Simulation summary

Q: What does DFT (LDA) give for VCrPt6 (P4/mmm) (-1.5% biaxial strain in the (001) plane)?
A: The net spin moment is 0.48 μ_B/atom.

Task: estimate the DFT (LDA) result for Fe4Si2Y (P4_2/mnm).
Answer: net spin moment 0.53 μ_B/atom

Q: What does DFT-r2SCAN give for Hf3In3Mn2 (P-62m)?
A: The net spin moment is 0.61 μ_B/atom.

Q: What does TM give for Fe2Si2U (I4/mmm) (+0.75% biaxial strain in the (001) plane)?
A: The net spin moment is 0.23 μ_B/atom.

Q: What does DFT-r2SCAN give for Al2Ti5Zn (I4/mmm)?
A: The net spin moment is 0.10 μ_B/atom.

Task: estimate the DFT-r2SCAN result for Ni3Pd7 (C2/m).
Answer: net spin moment 0.53 μ_B/atom

Task: estimate the DFT-r2SCAN result for B15H2La3 (I4/mmm).
Answer: net spin moment 0.00 μ_B/atom

Q: What does DFT-r2SCAN give for SrLaC4 (I41/amd)?
A: The net spin moment is 0.00 μ_B/atom.

Task: estimate the r2SCAN+U result for Cl2Cu3O (C2/c) (remark: the magnetic order is undecided).
Answer: net spin moment 0.00 μ_B/atom

Q: What does r2SCAN+rVV10 give for CsNpScSe5 (Cmcm)?
A: The net spin moment is 0.38 μ_B/atom.

Q: What does r2SCAN+U give for Cu3HfO11Ta3 (C2/c)?
A: The net spin moment is 0.00 μ_B/atom.

Task: estimate the DFT-r2SCAN result for FeIrRhTa (I-4m2).
Answer: net spin moment 0.00 μ_B/atom

Q: What does DFT (LDA) give for rutile O2V (P4_2/mnm) (-1.5% uniaxial strain along [110])?
A: The net spin moment is 0.32 μ_B/atom.

Q: What does DFT-HSE06 give for CaMoO4 (C2/m)?
A: The net spin moment is 0.00 μ_B/atom.

Task: estimate the DFT-r2SCAN result for Hf5IrSb2 (I4/mcm).
Answer: net spin moment 0.00 μ_B/atom

Q: What does r2SCAN+U give for Fe2Mn3O24P6Sn (P1)?
A: The net spin moment is 0.14 μ_B/atom.

Task: estimate the r2SCAN+rVV10 result for Au2CoTe5 (P-1).
Answer: net spin moment 0.00 μ_B/atom

Q: What does r2SCAN+U give for O12PbPu3Tl4 (Im-3m)?
A: The net spin moment is 0.00 μ_B/atom.

Q: What does r2SCAN+rVV10 give for K4La3NpS8 (R-3m)?
A: The net spin moment is 0.25 μ_B/atom.

Q: What does DFT-PBEsol give for AmO2 (Fm-3m)?
A: The net spin moment is 1.67 μ_B/atom.

Task: estimate the DFT-r2SCAN result for Ce2Cu5Ni5 (Pmmm) (remark: the magnetic order is undecided).
Answer: net spin moment 0.06 μ_B/atom

Q: What does DFT-r2SCAN give for AgBa2O6Pu (I4/m)?
A: The net spin moment is 0.00 μ_B/atom.

Task: estimate the DFT-PBEsol result for CoFe2Mn3 (Cmm2).
Answer: net spin moment 1.43 μ_B/atom

Task: estimate the r2SCAN+U+rVV10 result for Br4CsCuRb (P2_1).
Answer: net spin moment 0.00 μ_B/atom

Q: What does DFT-r2SCAN give for Ag2LaO4 (I4_1/a)?
A: The net spin moment is 0.00 μ_B/atom.

Q: What does DFT-r2SCAN give for BCo6Sn4 (P6_3/mmc)?
A: The net spin moment is 0.00 μ_B/atom.

Q: What does DFT-r2SCAN give for AlCNSi (P3m1)?
A: The net spin moment is 0.00 μ_B/atom.

Task: estimate the r2SCAN+U result for Ba2CoO5Y (P2_1).
Answer: net spin moment 0.00 μ_B/atom

Task: estimate the DFT-r2SCAN result for AuBe5-type Ni5Zr.
Answer: net spin moment 0.26 μ_B/atom

Task: estimate the DFT-r2SCAN result for Ni2Sn2Y3 (Immm).
Answer: net spin moment 0.00 μ_B/atom

Task: estimate the DFT-r2SCAN result for Ca4FeN2NiPt2 (I4/mmm) (+1.6% biaxial strain in the (001) plane).
Answer: net spin moment 0.20 μ_B/atom

Task: estimate the DFT-r2SCAN result for CLaSnTi2 (P4/mmm).
Answer: net spin moment 0.52 μ_B/atom